DFT results

Sc₃Ga (#221) by LDA → wavenumber of the lowest-lying optical phonon at the Brillouin zone centre (negative if imaginary) 156.5 cm^-1
MoB (I41/amd), +3% uniaxial strain along [001], other dimensions held by PBEsol → near-Fermi-level density of states (DOS, window half-width ≈ 0.2 eV) 0.350 states/eV per atom, energy difference ΔE with respect to the unstrained lattice 15.39 meV per atom, σ (uniaxial, tension positive) 15.42 GPa
wurtzite MgSe (21-30) surface, MgSe-terminated, with MgSe beneath, from the bulk band edges by r2SCAN+rVV10 → CBM depth below vacuum 3.26 eV
trigonal GeO₂(10-11)/tetragonal HfO₂(100) interface by r2SCAN+rVV10 → minimum distance across the interface d_min 1.75 Å, potential step due to the interface dipole 1.24 eV
BeCd₃Se₂Te₂ (#42) by HSE06 → m_e* 0.14 m0
Sc₈Ru₂Ga (100) surface (#44), Sc₈Ru₂Ga-terminated, with Sc₈Ru₂Ga beneath by r2SCAN → displacement of surface ruthenium atoms away from the middle of the slab -0.46 Å, displacement of surface gallium atoms away from the middle of the slab -0.18 Å
In2TeSe (P-6m2) by r2SCAN+rVV10 → volume 32.5 Å^3/atom
YMg₄Ag₂ (#136) by r2SCAN → unscreened free-electron (Drude) plasma energy 4.86 eV, minimum unscreened ħω_p over polarizations 4.44 eV, lowest volume plasmon energy E_p 10.73 eV, plasmonic figure of merit −ε′/ε″ at 633 nm 1.1, percentage of solar radiation absorbed by an opaque slab 26 %, visible transmittance T_vis at a film thickness of 10 nm 30 %
YO (#166) by r2SCAN → volume 18.1 Å^3/atom
K₂NdPmTe₄ (#10) by r2SCAN+rVV10 → 5p orbital population per Te atom (occupied states) 4.8, tellurium 5p band centre (filled states only, valence band top at zero) -1.56 eV
GaTi2V2Se8 (Imm2) by r2SCAN → 4s orbital population per Ga atom (occupied states) 1.1, gallium 4s band centre (filled states only, valence band top at zero) -7.71 eV, 4p orbital population per Ga atom (occupied states) 1.7, 3d orbital population per Ti atom (occupied states) 2.7, titanium 3d band centre (filled states only, valence band top at zero) -2.65 eV, 3d orbital population per V atom (occupied states) 3.7
Ba₃Al₂Si₂ (#71) by r2SCAN → real part of the relative permittivity at 633 nm 7.4, imaginary part of the dielectric constant at a wavelength of 633 nm 12